monoclinic LaAsO3 (P2_1/m) | r²SCAN | ∂Eg/∂p: -7.1 meV/GPa | computed change in band gap per unit volumetric strain: 0.75 eV | computed direct band gap deformation potential ∂Eg,dir/∂ln V: 0.73 eV | inverse volume compressibility: 106 GPa
K2ZrH6 (Ama2) | r²SCAN | ∂Eg/∂p: -15.1 meV/GPa | computed change in band gap per unit volumetric strain: 0.52 eV | computed direct band gap deformation potential ∂Eg,dir/∂ln V: 0.68 eV | inverse volume compressibility: 34.3 GPa
orthorhombic NaKS (Pnma) | r²SCAN | ∂Eg/∂p: 160 meV/GPa | computed change in band gap per unit volumetric strain: -4.39 eV | computed direct band gap deformation potential ∂Eg,dir/∂ln V: -4.39 eV | inverse volume compressibility: 27.4 GPa
NASICON-type CsZr2P3O12 | r²SCAN | ∂Eg/∂p: 60.4 meV/GPa | computed change in band gap per unit volumetric strain: -6.56 eV | computed direct band gap deformation potential ∂Eg,dir/∂ln V: -6.54 eV | inverse volume compressibility: 109 GPa
monoclinic Sr6TeSe5 (C2/m) | r²SCAN+rVV10 | ∂Eg/∂p: -50.9 meV/GPa | computed change in band gap per unit volumetric strain: 2.27 eV | computed direct band gap deformation potential ∂Eg,dir/∂ln V: 1.80 eV | inverse volume compressibility: 44.6 GPa
monoclinic TiSrBaS4 (P2_1/m) | r²SCAN+rVV10 | ∂Eg/∂p: -27.1 meV/GPa | computed change in band gap per unit volumetric strain: 0.96 eV | computed direct band gap deformation potential ∂Eg,dir/∂ln V: 0.96 eV | inverse volume compressibility: 35.4 GPa
monoclinic V4TiFeO12 (C2) | r²SCAN+U | ∂Eg/∂p: 11.6 meV/GPa | computed change in band gap per unit volumetric strain: -0.58 eV | logarithmic derivative of the magnetic moment with respect to volume: 0.06 | inverse volume compressibility: 50.2 GPa
triclinic C11H12ClN3O (P-1) | r²SCAN+rVV10 | ∂Eg/∂p: 25.4 meV/GPa | computed change in band gap per unit volumetric strain: -0.36 eV | computed direct band gap deformation potential ∂Eg,dir/∂ln V: -0.17 eV | inverse volume compressibility: 14.3 GPa
SrMnO4 (P21/c) | r²SCAN+U | ∂Eg/∂p: -5.4 meV/GPa | computed change in band gap per unit volumetric strain: 0.32 eV | computed direct band gap deformation potential ∂Eg,dir/∂ln V: 0.34 eV | logarithmic derivative of the magnetic moment with respect to volume: 0.23 | inverse volume compressibility: 59.4 GPa
monoclinic HfSrSi2O7 (C2) | r²SCAN | ∂Eg/∂p: 40.7 meV/GPa | computed change in band gap per unit volumetric strain: -5.70 eV | computed direct band gap deformation potential ∂Eg,dir/∂ln V: -5.70 eV | inverse volume compressibility: 140 GPa
monoclinic BaMo2O16P4 (P2_1/c) | r²SCAN+U | ∂Eg/∂p: 18.7 meV/GPa | computed change in band gap per unit volumetric strain: -1.34 eV | computed direct band gap deformation potential ∂Eg,dir/∂ln V: -1.39 eV | logarithmic derivative of the magnetic moment with respect to volume: 0.18 | inverse volume compressibility: 71.6 GPa
monoclinic BaBON (P2_1/c) | r²SCAN | ∂Eg/∂p: 44.7 meV/GPa | computed change in band gap per unit volumetric strain: -3.13 eV | computed direct band gap deformation potential ∂Eg,dir/∂ln V: -3.13 eV | inverse volume compressibility: 70.0 GPa
CsB9H14 (P-1) | r²SCAN | ∂Eg/∂p: 75.6 meV/GPa | computed change in band gap per unit volumetric strain: -0.60 eV | computed direct band gap deformation potential ∂Eg,dir/∂ln V: -0.84 eV | inverse volume compressibility: 8.0 GPa
monoclinic Bi6ZnO16S2 (C2) | r²SCAN | ∂Eg/∂p: -13.8 meV/GPa | computed change in band gap per unit volumetric strain: 0.71 eV | computed direct band gap deformation potential ∂Eg,dir/∂ln V: 2.60 eV | inverse volume compressibility: 51.7 GPa
orthorhombic Be2Te7Cl6 (Pnnm) | r²SCAN+rVV10 | ∂Eg/∂p: -13.1 meV/GPa | computed change in band gap per unit volumetric strain: 0.28 eV | computed direct band gap deformation potential ∂Eg,dir/∂ln V: -1.19 eV | inverse volume compressibility: 21.4 GPa
tetragonal RbSi (I4_1/acd) | r²SCAN | ∂Eg/∂p: 105 meV/GPa | computed change in band gap per unit volumetric strain: -1.80 eV | computed direct band gap deformation potential ∂Eg,dir/∂ln V: -2.08 eV | inverse volume compressibility: 17.1 GPa
triclinic CdBaAs2O7 (P-1) | r²SCAN | ∂Eg/∂p: 33.3 meV/GPa | computed change in band gap per unit volumetric strain: -2.10 eV | computed direct band gap deformation potential ∂Eg,dir/∂ln V: -2.76 eV | inverse volume compressibility: 63.0 GPa
Tl2HgSnTe4 (I-42m) | r²SCAN+rVV10 | ∂Eg/∂p: -195 meV/GPa | computed change in band gap per unit volumetric strain: 5.18 eV | computed direct band gap deformation potential ∂Eg,dir/∂ln V: 3.95 eV | inverse volume compressibility: 26.6 GPa
monoclinic Bi3Mg2Ba2 (C2/m) | r²SCAN+rVV10 | ∂Eg/∂p: 17.7 meV/GPa | computed change in band gap per unit volumetric strain: -0.60 eV | computed direct band gap deformation potential ∂Eg,dir/∂ln V: -0.59 eV | inverse volume compressibility: 33.9 GPa
orthorhombic V3CaO7 (Pnma) | r²SCAN+U | ∂Eg/∂p: -13.4 meV/GPa | computed change in band gap per unit volumetric strain: 0.56 eV | computed direct band gap deformation potential ∂Eg,dir/∂ln V: 0.59 eV | logarithmic derivative of the magnetic moment with respect to volume: 0.13 | inverse volume compressibility: 42.0 GPa
triclinic VO12S3 (P-1) | r²SCAN+rVV10 | ∂Eg/∂p: 5.7 meV/GPa | computed change in band gap per unit volumetric strain: -0.09 eV | computed direct band gap deformation potential ∂Eg,dir/∂ln V: 0.03 eV | logarithmic derivative of the magnetic moment with respect to volume: 0.06 | inverse volume compressibility: 15.4 GPa
trigonal RhYTeO6 (P-31c) | r²SCAN | ∂Eg/∂p: 19.4 meV/GPa | computed change in band gap per unit volumetric strain: -3.05 eV | computed direct band gap deformation potential ∂Eg,dir/∂ln V: -3.04 eV | inverse volume compressibility: 157 GPa
AlNiNa2F7 weberite | r²SCAN+U | ∂Eg/∂p: 10.6 meV/GPa | computed change in band gap per unit volumetric strain: -0.77 eV | computed direct band gap deformation potential ∂Eg,dir/∂ln V: -0.80 eV | logarithmic derivative of the magnetic moment with respect to volume: -0.02 | inverse volume compressibility: 72.7 GPa
trigonal Mg2SrAs2 (P-3m1) | r²SCAN+rVV10 | ∂Eg/∂p: -16.7 meV/GPa | computed change in band gap per unit volumetric strain: 0.89 eV | computed direct band gap deformation potential ∂Eg,dir/∂ln V: -5.08 eV | inverse volume compressibility: 53.5 GPa
monoclinic Sr2GeAs2 (P2_1/c) | r²SCAN+rVV10 | ∂Eg/∂p: -6.7 meV/GPa | computed change in band gap per unit volumetric strain: 0.29 eV | computed direct band gap deformation potential ∂Eg,dir/∂ln V: 0.84 eV | inverse volume compressibility: 43.6 GPa
hexagonal Ba12Cl5F19 (P-62m) | r²SCAN | ∂Eg/∂p: -1.6 meV/GPa | computed change in band gap per unit volumetric strain: 0.09 eV | computed direct band gap deformation potential ∂Eg,dir/∂ln V: 0.09 eV | inverse volume compressibility: 55.6 GPa
triclinic RuP2O7 (P-1) | r²SCAN | ∂Eg/∂p: 20.3 meV/GPa | computed change in band gap per unit volumetric strain: -1.13 eV | computed direct band gap deformation potential ∂Eg,dir/∂ln V: -0.80 eV | logarithmic derivative of the magnetic moment with respect to volume: 0.01 | inverse volume compressibility: 55.8 GPa
trigonal K2TeO3 (P-3) | r²SCAN | ∂Eg/∂p: -12.6 meV/GPa | computed change in band gap per unit volumetric strain: 0.34 eV | computed direct band gap deformation potential ∂Eg,dir/∂ln V: -0.22 eV | inverse volume compressibility: 26.9 GPa
InSbS4 (P2/m) | r²SCAN+rVV10 | ∂Eg/∂p: -23.0 meV/GPa | computed change in band gap per unit volumetric strain: 0.58 eV | computed direct band gap deformation potential ∂Eg,dir/∂ln V: -0.74 eV | inverse volume compressibility: 25.1 GPa
orthorhombic RuNiBi2O8 (Cmmm) | r²SCAN+U | ∂Eg/∂p: 22.7 meV/GPa | computed change in band gap per unit volumetric strain: -3.55 eV | computed direct band gap deformation potential ∂Eg,dir/∂ln V: -3.12 eV | logarithmic derivative of the magnetic moment with respect to volume: 0.86 | inverse volume compressibility: 157 GPa
triclinic BiLaSrBaO6 (P-1) | r²SCAN | ∂Eg/∂p: 36.8 meV/GPa | computed change in band gap per unit volumetric strain: -4.27 eV | computed direct band gap deformation potential ∂Eg,dir/∂ln V: -6.06 eV | inverse volume compressibility: 116 GPa